Simulation summary

CsRb2K(TeO3)2 [P321] was studied in r²SCAN, where its hull distance equals 11 meV atom⁻¹, its E$_{coh}$ per atom equals 3.67 eV per atom, its density equals 4.06 g/cm3 and its formation energy with SOC equals -1.606 eV per atom. Within r²SCAN, monoclinic Cu$_{2}$CdGeSe$_{3}$S [No. 8] is found to have a hull distance of 9 meV atom⁻¹, an E$_{coh}$ per atom of 3.35 eV per atom and a density of 5.43 g/cm3. trigonal RbCaAcCl$_{6}$ [No. 163] was studied in r2SCAN+rVV10, where its hull distance equals 100 meV atom⁻¹, its E$_{coh}$ per atom equals 4.33 eV per atom, its density equals 3.01 g/cm3 and its formation energy with SOC equals -2.685 eV per atom. Within r²SCAN, tetragonal FrAcF$_{4}$ [No. 123] is found to have a hull distance of 10 meV atom⁻¹, a density of 6.70 g/cm3 and a formation energy with SOC of -3.959 eV per atom. neodymium iron garnet (Nd$_{3}$Fe$_{5}$O$_{12}$) was studied in r2SCAN+U (remark: 4f levels left out), where its hull distance equals 3 meV atom⁻¹, its density equals 5.94 g/cm3 and its net magnetisation without the 4f contribution equals 5 μB per formula unit. Within r²SCAN, monoclinic Al$_{2}$Te$_{4}$O$_{11}$ [No. 14] is found to have a hull distance of 0.0 meV atom⁻¹, an E$_{coh}$ per atom of 4.52 eV per atom, a density of 5.03 g/cm3 and a formation energy with SOC of -1.715 eV per atom. orthorhombic Rb$_{3}$Ag$_{2}$Cl$_{5}$ [No. 71] was studied in r2SCAN+rVV10, where its hull distance equals 10 meV atom⁻¹, its E$_{coh}$ per atom equals 3.18 eV per atom and its density equals 3.98 g/cm3. trigonal ErAgP$_{2}$Se$_{6}$ [No. 163] was studied in r2SCAN+rVV10 (remark: 4f levels left out), where its hull distance equals 0.0 meV atom⁻¹ and its density equals 5.35 g/cm3. Within r2SCAN+rVV10, triclinic C$_{11}$H$_{9}$F$_{3}$N$_{4}$O$_{2}$ [No. 2] is found to have a hull distance of 373 meV atom⁻¹, an E$_{coh}$ per atom of 4.90 eV per atom and a density of 1.73 g/cm3. Within r2SCAN+rVV10, PmBr2F [R3m] (remark: 4f levels left out) is found to have a hull distance of 0.0 meV atom⁻¹ and a density of 5.34 g/cm3. orthorhombic Al$_{3}$S$_{3}$I [No. 62] was studied in r2SCAN+rVV10, where its hull distance equals 67 meV atom⁻¹, its E$_{coh}$ per atom equals 4.11 eV per atom, its density equals 2.86 g/cm3 and its formation energy with SOC equals -0.975 eV per atom. Within r2SCAN+rVV10, RbKSn2Bi2 [P3m1] is found to have a hull distance of 0.0 meV atom⁻¹, an E$_{coh}$ per atom of 2.65 eV per atom, a density of 5.55 g/cm3 and a formation energy with SOC of -0.338 eV per atom. Within r²SCAN, CsPbVO4 [P21/m] is found to have a hull distance of 10 meV atom⁻¹, an E$_{coh}$ per atom of 5.00 eV per atom, a density of 5.16 g/cm3 and a formation energy with SOC of -2.168 eV per atom. triclinic K$_{2}$CuCr$_{2}$O$_{8}$·2H$_{2}$O [No. 2] was studied in r²SCAN, where its hull distance equals 0.0 meV atom⁻¹, its E$_{coh}$ per atom equals 4.24 eV per atom and its density equals 2.96 g/cm3. triclinic C$_{9}$H$_{9}$NO$_{2}$S [No. 2] was studied in r2SCAN+rVV10, where its hull distance equals 246 meV atom⁻¹, its E$_{coh}$ per atom equals 4.88 eV per atom and its density equals 1.50 g/cm3. CeSc3(BO3)4 [R32] was studied in r2SCAN+U, where its hull distance equals 0.0 meV atom⁻¹ and its density equals 3.82 g/cm3.